* tetragonal Ge<sub>3</sub>NbTi<sub>4</sub> (space group I4/mcm): r2SCAN cell volume V (32 atoms) 515.8 Å³